r²SCAN+rVV10 predicts that Ba3GeN (space group C2/m) has an electron density of states mass of 1.1 m_e, an effective density of conduction states at 300 K of 2.9e+19 per cm³, a distance to the next conduction band of 0.48 eV, a hole mass of 0.51 m_e, a hole density of states mass of 1.1 m_e and an effective density of valence states at 300 K of 3.1e+19 per cm³.

DFT (r2SCAN) gives Y2Si3O3N4 (space group P-421m) an electron density of states mass of 0.72 m_e, an effective density of conduction states at 300 K of 1.5e+19 per cm³, a distance to the next conduction band of 0.43 eV, a hole mass of 1.8 m_e, a hole density of states mass of 1.9 m_e and an effective density of valence states at 300 K of 6.4e+19 per cm³.

r²SCAN+rVV10 predicts that Cs2TaI2Cl4 (space group I4/mmm) has an electron density of states mass of 1.3 m_e, an effective density of conduction states at 300 K of 3.7e+19 per cm³, a distance to the next conduction band of its spin of 0.16 eV, a distance to the conduction bottom of the other spin of 0.39 eV, a hole mass of 1.4 m_e and a hole density of states mass of 0.85 m_e.

r²SCAN+rVV10 predicts that Rb3Sm2ErS6 (space group C2/m) has an electron density of states mass of 1.3 m_e, an effective density of conduction states at 300 K of 3.9e+19 per cm³, a distance to the next conduction band of 0.39 eV, a hole mass of 0.89 m_e, a hole density of states mass of 1.8 m_e and an effective density of valence states at 300 K of 5.9e+19 per cm³.

DFT (r2SCAN) predicts that LiTlUS3 (space group Cmcm) has an electron density of states mass of 2.6 m_e, an effective density of conduction states at 300 K of 1.1e+20 per cm³, a distance to the next conduction band of its spin of 0.04 eV, a distance to the conduction bottom of the other spin of 0.88 eV, a hole mass of 5.8 m_e and a hole density of states mass of 5.3 m_e.

r²SCAN+rVV10 gives Ra2TeS (space group R-3m) an electron density of states mass of 1.1 m_e, an effective density of conduction states at 300 K of 2.7e+19 per cm³, a distance to the next conduction band of 2.40 eV, a hole mass of 1.0 m_e, a hole density of states mass of 1.9 m_e and an effective density of valence states at 300 K of 6.4e+19 per cm³.

DFT (r2SCAN) predicts that AuScS2 (space group P2/c) has an electron density of states mass of 1.1 m_e, an effective density of conduction states at 300 K of 2.9e+19 per cm³, a distance to the next conduction band of 0.00 eV, a hole mass of 0.62 m_e, a hole density of states mass of 1.1 m_e and an effective density of valence states at 300 K of 3e+19 per cm³.

DFT (r2SCAN) gives Sr2Pb7O16 (space group R-3) an electron density of states mass of 0.15 m_e, an effective density of conduction states at 300 K of 1.5e+18 per cm³, a distance to the next conduction band of 2.71 eV, a hole mass of 2.6 m_e, a hole density of states mass of 10 m_e and an effective density of valence states at 300 K of 8.2e+20 per cm³.

r²SCAN+U predicts that CaMgNiF6 (space group P-31c) has an electron density of states mass of 31 m_e, an effective density of conduction states at 300 K of 4.4e+21 per cm³, a distance to the next conduction band of its spin of 0.00 eV, a distance to the conduction bottom of the other spin of 0.81 eV, a hole mass of 43 m_e and a hole density of states mass of 29 m_e.

r²SCAN+rVV10 predicts that C2H6OS (space group P21/c) has an electron density of states mass of 0.93 m_e, an effective density of conduction states at 300 K of 2.2e+19 per cm³, a distance to the next conduction band of 0.39 eV, a hole mass of 22 m_e, a hole density of states mass of 19 m_e and an effective density of valence states at 300 K of 2.1e+21 per cm³.

DFT (r2SCAN) predicts that AgGaO2 (space group Pna21) has an electron density of states mass of 0.25 m_e, an effective density of conduction states at 300 K of 3.1e+18 per cm³, a distance to the next conduction band of 3.77 eV, a hole mass of 6.4 m_e, a hole density of states mass of 20 m_e and an effective density of valence states at 300 K of 2.2e+21 per cm³.

r²SCAN+rVV10 predicts that Rb2Ag2HgCl6 (space group R-3m) has an electron density of states mass of 0.26 m_e, an effective density of conduction states at 300 K of 3.2e+18 per cm³, a distance to the next conduction band of 2.44 eV, a hole mass of 1.8 m_e, a hole density of states mass of 6.1 m_e and an effective density of valence states at 300 K of 3.8e+20 per cm³.

DFT (r2SCAN) gives Tl2PdF4 (space group I4/mmm) an electron density of states mass of 3.6 m_e, an effective density of conduction states at 300 K of 1.7e+20 per cm³, a distance to the next conduction band of its spin of 0.31 eV, a hole mass of 3.1 m_e, a hole density of states mass of 6.6 m_e and an effective density of valence states at 300 K of 4.3e+20 per cm³.

r²SCAN+rVV10 predicts that C16H8O10Sc2 (space group I4122) has an electron density of states mass of 2.0 m_e, an effective density of conduction states at 300 K of 6.9e+19 per cm³, a distance to the next conduction band of 0.18 eV, a hole density of states mass of 18 m_e, an effective density of valence states at 300 K of 1.9e+21 per cm³ and a distance to the next valence band of 0.00 eV.

r²SCAN+rVV10 predicts that Na2CeBr6 (space group R-3) has an electron density of states mass of 42 m_e, an effective density of conduction states at 300 K of 6.9e+21 per cm³, a distance to the next conduction band of 0.17 eV, a hole mass of 3.7 m_e, a hole density of states mass of 6.1 m_e and an effective density of valence states at 300 K of 3.8e+20 per cm³.

DFT (r2SCAN) gives KBaPdF6 (space group Cm) an electron density of states mass of 9.1 m_e, an effective density of conduction states at 300 K of 6.9e+20 per cm³, a distance to the next conduction band of its spin of 0.45 eV, a hole mass of 32 m_e, a hole density of states mass of 21 m_e and an effective density of valence states at 300 K of 2.4e+21 per cm³.

DFT (r2SCAN) predicts that Ca4HoO(BO3)3 (space group Cm) has an electron density of states mass of 0.66 m_e, an effective density of conduction states at 300 K of 1.3e+19 per cm³, a distance to the next conduction band of 0.76 eV, a hole mass of 4.1 m_e, a hole density of states mass of 5.1 m_e and an effective density of valence states at 300 K of 2.9e+20 per cm³.

r²SCAN+rVV10 predicts that (C6H10O4N2)Cl2 (space group P-1) has an electron density of states mass of 3.5 m_e, an effective density of conduction states at 300 K of 1.6e+20 per cm³, a distance to the next conduction band of 1.06 eV, a hole mass of 12 m_e, a hole density of states mass of 11 m_e and an effective density of valence states at 300 K of 9.4e+20 per cm³.

DFT (r2SCAN) predicts that KMgPO4 (space group P21/c) has an electron density of states mass of 0.52 m_e, an effective density of conduction states at 300 K of 9.5e+18 per cm³, a distance to the next conduction band of 0.27 eV, a hole density of states mass of 22 m_e, an effective density of valence states at 300 K of 2.5e+21 per cm³ and a distance to the next valence band of 0.00 eV.

DFT (r2SCAN) gives KSbF5 (space group Cm) an electron density of states mass of 2.0 m_e, an effective density of conduction states at 300 K of 7e+19 per cm³, a distance to the next conduction band of 1.53 eV, a hole mass of 10 m_e, a hole density of states mass of 14 m_e and an effective density of valence states at 300 K of 1.3e+21 per cm³.

DFT (r2SCAN) predicts that ScAl3C3 (space group P63/mmc) has an electron density of states mass of 1.1 m_e, an effective density of conduction states at 300 K of 3e+19 per cm³, a distance to the next conduction band of 0.09 eV, a hole mass of 0.36 m_e, a hole density of states mass of 0.56 m_e and an effective density of valence states at 300 K of 1e+19 per cm³.

r²SCAN+rVV10 gives CsBeAs (space group C2/m) an electron density of states mass of 2.9 m_e, an effective density of conduction states at 300 K of 1.3e+20 per cm³, a distance to the next conduction band of 0.16 eV, a hole mass of 0.44 m_e, a hole density of states mass of 3.2 m_e and an effective density of valence states at 300 K of 1.5e+20 per cm³.

DFT (r2SCAN) predicts that Nd2Cu2O5 (space group Pbam) has an electron density of states mass of 2.4 m_e, an effective density of conduction states at 300 K of 9.6e+19 per cm³, a distance to the next conduction band of its spin of 0.00 eV, a hole mass of 2.2 m_e, a hole density of states mass of 7.7 m_e and an effective density of valence states at 300 K of 5.4e+20 per cm³.

r²SCAN+rVV10 predicts that squaric acid (C4H2O4) has an electron density of states mass of 2.8 m_e, an effective density of conduction states at 300 K of 1.2e+20 per cm³, a distance to the next conduction band of 0.00 eV, a hole mass of 1.3 m_e, a hole density of states mass of 2.5 m_e and an effective density of valence states at 300 K of 9.9e+19 per cm³.

r²SCAN+rVV10 gives Cs5PaS5 (space group C2) an electron density of states mass of 18 m_e, an effective density of conduction states at 300 K of 1.9e+21 per cm³, a distance to the next conduction band of 0.03 eV, a hole mass of 4.2 m_e, a hole density of states mass of 9.8 m_e and an effective density of valence states at 300 K of 7.7e+20 per cm³.

DFT (r2SCAN) predicts that Pb2TmSbO6 (space group C2/c) has an electron density of states mass of 0.44 m_e, an effective density of conduction states at 300 K of 7.4e+18 per cm³ and a distance to the next conduction band of 0.76 eV.

DFT (r2SCAN) predicts that garnet-type Ca3Rh2Ge3O12 has an electron density of states mass of 13 m_e, an effective density of conduction states at 300 K of 1.1e+21 per cm³, a distance to the next conduction band of 0.00 eV, a hole mass of 4.8 m_e, a hole density of states mass of 7.0 m_e and an effective density of valence states at 300 K of 4.6e+20 per cm³.

r²SCAN+U predicts that NaNi(SO4)2 (space group P-3) has an electron density of states mass of 6.2 m_e, an effective density of conduction states at 300 K of 3.9e+20 per cm³, a distance to the next conduction band of its spin of 3.10 eV, a hole mass of 5.8 m_e, a hole density of states mass of 7.1 m_e and an effective density of valence states at 300 K of 4.7e+20 per cm³.

r²SCAN+rVV10 predicts that C16H12CoN8 (space group P-1) has an electron density of states mass of 16 m_e, an effective density of conduction states at 300 K of 1.6e+21 per cm³, a distance to the next conduction band of its spin of 1.05 eV, a hole mass of 3.3 m_e, a hole mass within layers of 2.2 m_e and a hole density of states mass of 5.7 m_e.